Computed values

DFT-r2SCAN predicts that TiNb4In (space group Cmmm, orthorhombic) has an E_hull of 1 meV per atom, an energy of cohesion of 5.56 eV/atom, a N(E_F) of 0.74 per eV per atom, a bare Sommerfeld coefficient of 10.50 mJ/(mol K²) and a crystal density of 8.11 g/cm^3. DFT-r2SCAN gives Nb6VRu (space group I4/mmm, tetragonal) an E_hull of 32 meV per atom, an energy of cohesion of 6.32 eV/atom, a N(E_F) of 0.77 per eV per atom, a bare Sommerfeld coefficient of 14.48 mJ/(mol K²) and a crystal density of 8.75 g/cm^3. DFT-r2SCAN predicts that Mn2Co3Ga (space group Cmmm) has an E_hull of 45 meV per atom, an energy of cohesion of 4.08 eV/atom, a N(E_F) of 0.43 per eV per atom, a bare Sommerfeld coefficient of 6.06 mJ/(mol K²) and a crystal density of 8.36 g/cm^3. PBEsol+DMFT gives Ti6AuIn (space group Pm-3, cubic) (at 1.5 GPa) a γ of 27.472 mJ/(mol K²). DFT-r2SCAN predicts that HfTi2Pd4As4 (space group Pm, monoclinic) has an E_hull of 30 meV per atom, an energy of cohesion of 4.74 eV/atom, a N(E_F) of 0.14 per eV per atom, a bare Sommerfeld coefficient of 3.7 mJ/(mol K²), a crystal density of 8.83 g/cm^3 and a formation energy with SOC of -0.769 eV/atom. PBEsol+DMFT gives Ti2W7 (space group P-3m1, trigonal) (+1.2% [1-100] uniaxial strain) a γ of 17.208 mJ/(mol K²). PBEsol+DMFT predicts that La2NiGa6 (space group Fm-3m, cubic) has a γ of 5.661 mJ/(mol K²). r2SCAN+U+rVV10 predicts that Rb2NiCl6 (space group Fm-3m) has a phonon contribution to the entropy (T = 50 K) of 48.6 J/(mol K), a phonon contribution to the entropy (T = 100 K) of 126.9 J/(mol K), a phonon contribution to the entropy (T = 200 K) of 246.6 J/(mol K), a phonon contribution to the entropy (T = 298 K) of 328.5 J/(mol K), a phonon contribution to the entropy (T = 600 K) of 479.7 J/(mol K) and a phonon contribution to the entropy (T = 1000 K) of 593.1 J/(mol K). DFT-r2SCAN predicts that ordered Ga0.75Al0.25N (space group Pm, monoclinic) has a constant-volume heat capacity at 50 K of 2.8 J/(mol K), a constant-volume heat capacity at 100 K of 11.0 J/(mol K), a constant-volume heat capacity at 200 K of 24.4 J/(mol K), a constant-volume heat capacity at 298 K of 33.6 J/(mol K), a constant-volume heat capacity at 600 K of 44.6 J/(mol K) and a constant-volume heat capacity at 1000 K of 47.8 J/(mol K). DFT-r2SCAN gives YMgPt2Al2 (space group P-3m1, trigonal) an E_hull of 32 meV per atom, an energy of cohesion of 5.11 eV/atom, a N(E_F) of 0.46 per eV per atom, a bare Sommerfeld coefficient of 6.42 mJ/(mol K²), a crystal density of 8.45 g/cm^3 and a formation energy with SOC of -1.035 eV/atom. DFT-r2SCAN predicts that Mg16IrAl12 (space group R3m, rhombohedral) has an E_hull of 53 meV per atom, an energy of cohesion of 2.74 eV/atom, a N(E_F) of 0.32 per eV per atom, a bare Sommerfeld coefficient of 22.0 mJ/(mol K²), a crystal density of 2.70 g/cm^3 and a formation energy with SOC of -0.061 eV/atom. PBEsol+DMFT gives RuIrCo (space group P3m1, trigonal) a γ of 19.374 mJ/(mol K²). DFT-r2SCAN predicts that Nb3Rh3Pd2 (space group Pmmm, orthorhombic) has an E_hull of 64 meV per atom, an energy of cohesion of 5.89 eV/atom, a N(E_F) of 0.76 per eV per atom, a bare Sommerfeld coefficient of 14.32 mJ/(mol K²) and a crystal density of 10.86 g/cm^3. DFT-r2SCAN predicts that CrMnAl (space group P3m1) has an E_hull of 27 meV per atom, an energy of cohesion of 3.63 eV/atom, a N(E_F) of 0.17 per eV per atom, a bare Sommerfeld coefficient of 1.23 mJ/(mol K²) and a crystal density of 5.25 g/cm^3. r2SCAN+rVV10 gives P2S7 (space group P21/c) a phonon contribution to the entropy (T = 50 K) of 35.1 J/(mol K), a phonon contribution to the entropy (T = 100 K) of 87.3 J/(mol K), a phonon contribution to the entropy (T = 200 K) of 177.3 J/(mol K), a phonon contribution to the entropy (T = 298 K) of 246.6 J/(mol K), a phonon contribution to the entropy (T = 600 K) of 387.9 J/(mol K) and a phonon contribution to the entropy (T = 1000 K) of 498.6 J/(mol K). PBEsol+DMFT predicts that V2InO6 (space group C2/m, monoclinic) has a γ of 20.043 mJ/(mol K²). When Pt0.5Ni0.5 (alloy, Fm-3m) is measured, the formation enthalpy is -9.264 kJ/mol (298 K, solid solution, from solid Pt and Ni). When Pt0.5Ni0.5 (alloy, disordered fcc, Fm-3m) is measured, the Sommerfeld coefficient is 12.81 mJ/(mol K²) (polycrystal, disordered, low-temperature specific heat). DFT-r2SCAN predicts that L10 NiPt has an E_hull of 0.0 meV per atom, an energy of cohesion of 5.30 eV/atom, a N(E_F) of 1.01 per eV per atom, a bare Sommerfeld coefficient of 4.74 mJ/(mol K²), a crystal density of 16.06 g/cm^3 and a formation energy with SOC of -0.124 eV/atom. DFT-r2SCAN predicts that La6Ir2In (space group C2/m, monoclinic) has an E_hull of 77 meV per atom, an energy of cohesion of 5.03 eV/atom, a N(E_F) of 0.72 per eV per atom, a bare Sommerfeld coefficient of 15.30 mJ/(mol K²), a crystal density of 8.21 g/cm^3 and a formation energy with SOC of -0.546 eV/atom. PBEsol+DMFT predicts that RbFeO3 (space group R-3m) has a γ of 13.835 mJ/(mol K²). DFT-r2SCAN gives amorphous W76Si24 (remark: a learned potential made the glass) a N(E_F) of 0.54 per eV per atom and a bare band specific-heat coefficient γ_b of 1.6 ×10⁻⁴ k_B/K per atom. DFT-r2SCAN gives Co82C7B6P5 metallic glass (remark: a learned potential made the glass) a phonon entropy at 300 K of 3.24 k_B per atom and a phonon zero-point energy of 44.6 meV per atom. r2SCAN+rVV10 predicts that La5As4Br (space group I4/m) has an E_hull of 6 meV per atom, an energy of cohesion of 5.35 eV/atom, a N(E_F) of 0.35 per eV per atom, a bare Sommerfeld coefficient of 8.2 mJ/(mol K²) and a crystal density of 6.11 g/cm^3. DFT-r2SCAN gives LaAuGa2Al (space group Imm2, orthorhombic) an E_hull of 0.0 meV per atom, an energy of cohesion of 4.07 eV/atom, a N(E_F) of 0.24 per eV per atom, a bare Sommerfeld coefficient of 2.85 mJ/(mol K²), a crystal density of 8.13 g/cm^3 and a formation energy with SOC of -0.768 eV/atom. DFT-r2SCAN predicts that YZrPt6 (space group P4/mmm, tetragonal) has an E_hull of 0.0 meV per atom, an energy of cohesion of 6.59 eV/atom, a N(E_F) of 0.40 per eV per atom, a bare Sommerfeld coefficient of 7.60 mJ/(mol K²), a crystal density of 16.78 g/cm^3 and a formation energy with SOC of -1.069 eV/atom.